First-principles data

| compound | space group | functional | mean density of states in a window of roughly ±0.2 eV centred on EF [states/eV per atom] | average Fermi velocity [10⁵ m/s] |
|---|---|---|---|---|
| Cd1 La1 Li1 Sc1 | F-43m | DFT-LDA | 1.482 | 2.097 |